Formula & Symmetry & Case & Method & Remark & Result \\
\hline
BiIn$_3$Se$_6$ & P2$_1$/m, No. 11 & - & r2SCAN+rVV10 & - & 46 component of the elastic stiffness tensor in Voigt notation -1.3 GPa \\
Ti$_6$RhGa & P-6m2, No. 187 & - & DFT (r2SCAN) & - & maximum local magnetic moment 0.75 Bohr magnetons; volume magnetization μ$_{0M}$ 0.08 T; magnitude of the spin polarisation of the Fermi-level density of states 37 %; ferromagnetic stabilization energy relative to the lowest competing magnetic order -14 meV per magnetic atom \\
CuSi$_2$P$_3$ & Cc, No. 9 & - & DFT (r2SCAN) & - & band gap pressure coefficient -11.8 meV/GPa; computed change in band gap per unit volumetric strain 1.25 eV; computed logarithmic volume derivative of the minimum direct bandgap 1.25 eV; bulk modulus 105 GPa \\
SbH$_3$SO$_4$F$_6$ & P-1, No. 2 & - & r2SCAN+rVV10 & - & 44 component of the elastic stiffness tensor in Voigt notation 5.3 GPa; 55 component of the elastic stiffness tensor in Voigt notation 6.4 GPa; 66 component of the elastic stiffness tensor in Voigt notation 14.3 GPa; 14 component of the elastic stiffness tensor in Voigt notation -0.9 GPa; 15 component of the elastic stiffness tensor in Voigt notation 3.9 GPa; 16 component of the elastic stiffness tensor in Voigt notation -4.8 GPa \\
LiScOS & P21/c & - & r2SCAN shifted to the HSE06 gap & - & direct-transition absorption onset at α = 1 × 10⁴ cm⁻¹ 4.20 eV; computed absorption threshold measured from the band-gap energy 0.25 eV; direct-transition absorption onset at α = 10 × 10⁴ cm⁻¹ 4.56 eV; direct absorption coefficient at 589 nm 0.00 per μm; theoretical maximum power conversion efficiency of a 0.5 μm thick solar cell from direct absorption 0.0 % \\
La$_2$YPt$_3$Ge$_4$ & P-4m2, No. 115 & - & DFT (r2SCAN) & - & Fermi-level DOS projected onto La 5d orbitals (per eV per La atom) 0.34; Fermi-level DOS projected onto La 4f orbitals (per eV per La atom) 0.080; Fermi-level DOS projected onto Y 4d orbitals (per eV per Y atom) 0.43; Fermi-level DOS projected onto Pt 5d orbitals (per eV per Pt atom) 0.24; Fermi-level DOS projected onto Ge 4s orbitals (per eV per Ge atom) 0.057; Fermi-level DOS projected onto Ge 4p orbitals (per eV per Ge atom) 0.28 \\
Pd2PtSn4 & C2/m & - & DFT (r2SCAN) & - & 44 component of the elastic stiffness tensor in Voigt notation 29.0 GPa; 55 component of the elastic stiffness tensor in Voigt notation 42.3 GPa; 66 component of the elastic stiffness tensor in Voigt notation 47.5 GPa; 15 component of the elastic stiffness tensor in Voigt notation -23.1 GPa; 25 component of the elastic stiffness tensor in Voigt notation 7.9 GPa; 35 component of the elastic stiffness tensor in Voigt notation 9.3 GPa \\
GdIr2 & Fd-3m & (111) surface, ending in Gd over 3 Ir & DFT (r2SCAN) & - & vacuum work function 2.1 eV \\
LaNiGe & P4/nmm, No. 129 & - & PET-OMat-S (machine-learned potential) & - & shear modulus (VRH average) 28.09 GPa; VRH-averaged elastic modulus E 73.88 GPa; elastic modulus C$_{11}$ 122.4 GPa; elastic modulus C$_{12}$ 36.95 GPa; elastic modulus C$_{13}$ 47.71 GPa; elastic modulus C$_{33}$ 91.73 GPa \\
K$_3$Na$_3$CuBr$_8$ & C2/m, No. 12 & - & r2SCAN+rVV10 shifted to the HSE06 gap & - & static index of refraction (electronic only) 1.70; optical permittivity ε$_{opt}$ 2.87; n at 589 nm 1.77; Δn(λ → ∞) 0.027; birefringence value (Δn) at λ = 589 nm 0.047; direct-transition absorption onset at α = 1 × 10⁴ cm⁻¹ 2.41 eV \\
Sc2Cu2Al & P4/mbm & - & DFT (r2SCAN) & - & 11 component of the elastic stiffness tensor in Voigt notation 154 GPa; 12 component of the elastic stiffness tensor in Voigt notation 65.2 GPa; 13 component of the elastic stiffness tensor in Voigt notation 85.0 GPa; 33 component of the elastic stiffness tensor in Voigt notation 113 GPa; 44 component of the elastic stiffness tensor in Voigt notation 64.8 GPa; 66 component of the elastic stiffness tensor in Voigt notation 46.6 GPa \\
BaInSb & Cm & - & r2SCAN+rVV10 shifted to the HSE06 gap & - & static index of refraction (electronic only) 4.45; optical permittivity ε$_{opt}$ 19.8; n at 589 nm 4.00; Δn(λ → ∞) 1.173; birefringence value (Δn) at λ = 589 nm 0.859; direct-transition absorption onset at α = 1 × 10⁴ cm⁻¹ 0.94 eV \\
ordered W$_{0.75}$Mo$_{0.25}$Se$_{1.5}$S$_{0.5}$ & P3m1, No. 156 & hole carriers & r2SCAN + SOC & The undoped crystal's own electrons and holes change the coefficient by 10 μV/K or more up to 10¹⁸ per cm³ at 600 K and up to 10¹⁹ at 900 K, and the second set's often at heavier doping and lower temperature too. Those values, of which some even have their sign reversed, hang on the gap, and on giving electrons and holes the same relaxation time. r2SCAN usually makes a gap too narrow. HSE06 gives these bands a gap of 0.78 eV & Seebeck coefficient S at T = 900 K and doping concentration 1e+18 cm⁻³ -29 μV/K; Seebeck coefficient S at T = 900 K and doping concentration 1e+19 cm⁻³ 319 μV/K; Seebeck coefficient S at T = 900 K and doping concentration 1e+20 cm⁻³ 252 μV/K; Seebeck coefficient S at T = 900 K and doping concentration 1e+21 cm⁻³ 97 μV/K \\
ordered AlP$_{0.8}$Sb$_{0.2}$ & R3m, No. 160 & - & DFT (LDA) & - & enthalpy of formation -0.5 eV atom⁻¹ \\
thallium lead iodide & I4/mcm, No. 140 & - & hybrid DFT (HSE06) & - & lowest zone-centre optic mode frequency (negative when imaginary) -29.91 cm^-1 \\
aluminum monotelluride & Fm-3m, No. 225 & -0.75% uniaxial strain along [001] & DFT (LDA) & - & lowest zone-centre optic mode frequency (negative when imaginary) 146.9 cm^-1 \\
LuSc22MoSe24S24 & P1 & - & HSEsol & the magnetic order is undecided & net magnetization 0.0 μ_B/atom \\
Zr$_3$Rh$_2$Ir & Cmmm, No. 65 & - & DFT (r2SCAN) & - & 44 component of the elastic stiffness tensor in Voigt notation 47.1 GPa; 55 component of the elastic stiffness tensor in Voigt notation 47.8 GPa; 66 component of the elastic stiffness tensor in Voigt notation 0.8 GPa \\
Pd8In & I4/mmm & - & SevenNet-0 (machine-learned potential) & - & bulk modulus B$_0$ 158 GPa \\
Ag$_6$SbAsS$_6$ & R3, No. 146 & conduction-band electrons & HSE06 + SOC & - & largest ratio of power factor to scattering time at 300 K with a thermopower of at least 100 μV/K in magnitude 8.3 ×10¹⁰ W/(m K² s) \\
L10 CoPt & - & -2.25% biaxial strain in the (001) plane & PET-OMat-S (machine-learned potential) & - & strain energy per atom 13.25 meV atom⁻¹; average of the two in-plane principal stresses (tension taken as positive) -6.684 GPa \\
Re$_2$O$_5$(SO$_4$)$_2$ & Pba2, No. 32 & - & DFT (r2SCAN) & signs depend on the cell's orientation & second harmonic generation (SHG) coefficient d$_{32}$ 8.45 pm/V; second harmonic generation (SHG) coefficient d$_{31}$ 6.13 pm/V; second harmonic generation (SHG) coefficient d$_{33}$ -0.99 pm/V \\
Ca2MnSbO6 & P21/m & - & r2SCAN+U and HSE06 & - & position of the strongest infrared absorption band 625 cm^-1; intensity of the strongest infrared line 1098 km/mol; total infrared intensity 8499 km/mol; highest LO frequency of the IR-active modes 766 cm^-1 \\
chalcopyrite copper aluminum diselenide & - & - & DFT-PBEsol & - & lowest zone-centre optic mode frequency (negative when imaginary) 61.20 cm^-1 \\
D019 Fe$_3$Ge & P6$_3$/mmc, No. 194 & - & DFT (r2SCAN) & - & average QTAIM atomic volume of Fe 11.2 Å³; average QTAIM atomic volume of Ge 15.3 Å³ \\
Sr$_2$VN$_3$(021) slab & C2/c, No. 15 & terminated by Sr over N, Sr (out of SrN), N (out of SrN), V, N and SrN & DFT (r2SCAN) & - & out-of-plane displacement of outer strontium atoms (positive away from the slab centre) -0.09 Å \\
amorphous La63Nb37 oxide & - & - & r2SCAN+rVV10 & a learned potential made the glass & minimum thermal conductivity at 300 K (Cahill-Pohl model) 0.77 W m-1 K-1; high-temperature limit of the Cahill-Pohl minimum thermal conductivity 0.84 W m-1 K-1; longitudinal sound velocity 4.60 km/s; v$_T$ 2.32 km/s \\
Al4B6O15 & R3 & (02-21) surface & r2SCAN+rVV10 & - & E$_{surf}$ 1.4 J/m² \\
melt-quenched amorphous ZrB (atomic ratio Zr:B = 70:30) & - & - & DFT (r2SCAN) & a learned potential made the glass & harmonic phonon specific heat at 500 K 0.350 kJ/(kg K); harmonic phonon specific heat at 600 K 0.356 kJ/(kg K) \\
ordered Sr$_{0.5}$Ca$_{0.5}$Te(21-34) slab & R-3m, No. 166 & terminated by SrCaTe$_2$ over SrCaTe$_2$ & r2SCAN+rVV10 & - & out-of-plane displacement of outer tellurium atoms (positive away from the slab centre) 0.07 Å; out-of-plane displacement of outer strontium atoms (positive away from the slab centre) -0.10 Å; out-of-plane displacement of outer calcium atoms (positive away from the slab centre) -0.28 Å \\
Ca$_3$Ge$_2$P$_4$(100) slab & P2$_1$/c, No. 14 & terminated by Ca (out of CaGe) over half a plane of P, Ge, 2 Ca, Ge (out of CaGe) and P, from the bulk band edges & hybrid DFT (HSE06) & - & surface ionization energy 2.2 eV \\
Sr$_2$SnGeN & P2$_1$/m, No. 11 & - & r2SCAN+rVV10 & - & bulk modulus B$_0$ 50 GPa \\